compound	space group	system	theory	remark	result	lab value
SiN2	#205	-	r2SCAN	-	crystal density 4.26 g/cm³; formation energy with respect to competing phases 375 meV atom⁻¹; cohesive energy of the solid 5.37 eV/atom	-
SnLi2S2	#164	-	r2SCAN	-	total magnetic moment per atom 0.0 Bohr magnetons per atom	-
MoTaHfC3	#15	ε_[010] = +1%, uniaxial	PBE	-	average volume per atom 11 Å^3/atom	-
Te2IBr	#12	-	HSE06+D3	-	calculated energy band gap 1.5 eV	-
TlPt2Y	#51	-	r2SCAN	-	calculated energy band gap 0.0 eV	-
rosiaite-type SrSb2O6	-	(10-11) slab, 7.0 Å thin film	MACE-MPA-0 (machine-learned potential)	-	E_surf 0.9 J m-2	-
rock-salt SrTe	Fm-3m	-	HSE06 with spin-orbit coupling	-	offset of the lowest direct bandgap above the fundamental bandgap (HSE06 hybrid functional with spin–orbit interaction) 0.85 eV; spin–orbit lowering of the HSE06 gap Eg 0.30 eV	-
Pb2MnO4	Fmm2	-	r²SCAN+rVV10	-	maximum on-site magnetic moment 2.39 μ_B; saturation magnetization 0.00 T; energy gain of the FM state over the most stable alternative spin configuration -49 meV per magnetic atom	-
Cd4NaP3	#166	-	rev-vdW-DF2	-	ΔEf -0.2 eV/atom	-
AlGaP2	#115	-	optB88-vdW	-	harmonic mean of the directional hole effective masses 0.270 m_0	-
LaNaS2	#166	-	PET-OMAD-S (machine-learned potential)	-	G_Hill 20.09 GPa; VRH Young's modulus 54.55 GPa; elastic stiffness c11 97.70 GPa; elastic stiffness c12 52.38 GPa; elastic stiffness c13 48.49 GPa; elastic stiffness c33 83.44 GPa	-
RuBa2O3I	#129	-	r²SCAN+rVV10	the magnetic order is undecided	maximum on-site magnetic moment 0.58 μ_B; saturation magnetization 0.08 T; Fermi-level spin polarization magnitude 100 %; energy gain of the FM state over the most stable alternative spin configuration 0.0 meV per magnetic atom	-
HfTaNbC3	P3m1	-	r2SCAN	-	density of states N(E) averaged over approximately EF ± 0.4 eV 0.264 states/eV per atom	-
Er4Ba3O9	#146	gap: HSE06, wavelength: 589, thickness: 500	an independent-particle absorption spectrum (PBE, shifted to HSE06's gap)	4f levels left out	calculated energy of the absorption threshold above the fundamental gap 0.11 eV; spread of the absorption onset energy E_onset between polarisations 0.26 eV; α(589 nm) 0.00 per μm; theoretical maximum solar cell efficiency for a film 500 nm thick 0.0 %; index of refraction n for 589 nm light 2.01; birefringence value (Δn) at λ = 589 nm 0.026	-
Ca2PtH4	I4/mmm	temperature: 600, bands: hse06, doping: 20	Boltzmann transport with scattering in proportion to the density of states (r²SCAN's bands fitted to HSE06's, with spin-orbit coupling)	-	S (n-type, 10²⁰ cm⁻³, 600 K, τ ∝ 1/DOS) -180 μV K⁻¹; thermopower at p = 10²⁰ cm⁻³ and T = 600 K with a scattering rate proportional to the density of states 116 μV K⁻¹	-
GaLuF6	#225	-	r²SCAN0	-	average volume per atom 16 Å^3/atom	-
Be2C	#225	+1.5% biaxial strain parallel to (001)	PBEsol	-	min. optical phonon freq. at Γ (imag. as negative) 615.3 1/cm; directionally averaged lattice thermal conductivity κL at 300 K 93.33 W/(m K); lattice contribution to the thermal conductivity normal to the c axis at 300 K 94.53 W/(m K); c-axis lattice thermal conductivity at 300 K 90.95 W/(m K); average κL at 300 K (isotopically pure) 94.37 W/(m K)	unstrained Be2C (Fm-3m): thermal conductivity = 0.209 W/(cm K) (298 to 898 K), thermal conductivity = 20.9 W/(m K) (ceramic, 293 to 697 K, hot-pressed or sintered); unstrained Be2C (cubic, Fm-3m): thermal conductivity = 20.9 W/(m K)
Zn(OH)2	P21	-	r²SCAN+rVV10, harmonic	-	min ω_opt(Γ) (r2SCAN, < 0 if imaginary) 77 1/cm; largest vibrational wavenumber at the Brillouin-zone centre (r2SCAN, LO shift omitted) 3611 1/cm; lowest phonon frequency at cell-doubling wave vectors from r2SCAN (negative values denote imaginary modes) 54 1/cm; most negative vibrational frequency with the r2SCAN meta-GGA (0 if all frequencies are real) 0 1/cm; phonon cutoff frequency from r2SCAN 3622 1/cm; centre of gravity of the r²SCAN vibrational density of states 872 1/cm	-
Mo2FeMgO8	#1	-	r²SCAN+U	-	maximum on-site magnetic moment 3.41 μ_B; saturation magnetization 0.00 T; energy gain of the FM state over the most stable alternative spin configuration -15 meV per magnetic atom	-
Ba2GeO4	I4/mmm	-	r2SCAN	-	crystal density 6.567 g/cm³; mean NN distance 2.156 angstrom; unit-cell edge length a 3.993 angstrom; c 13.05 angstrom; average distance from the Ge site to its 6 nearest neighbors 1.956 angstrom	Ba2GeO4 (orthorhombic, Pnma): density = 5.71 g/cm³
In4Ni2Tm3	#189	-	r2SCAN	-	crystal density 9.40 g/cm³; formation energy with respect to competing phases 118 meV atom⁻¹; total density of states (TDOS) at EF 0.32 per eV per atom	-
Na2O	#224	-	TPSS	doubtful: it includes the strain energy of another functional's geometry	ΔEf -1.0 eV/atom	Na2O (Fm-3m): formation enthalpy = -414.22 kJ/mol (298.15 K)
anti-CdI2-type Ti2O	-	-	r2SCAN	-	crystal density 5.11 g/cm³; cohesive energy of the solid 6.05 eV/atom; total density of states (TDOS) at EF 0.31 per eV per atom	density = 5 g/cm³ (hexagonal, X-ray density)
PbCl2	#225	-	LDA	-	harmonic mean of the directional hole effective masses 1.291 m_0	-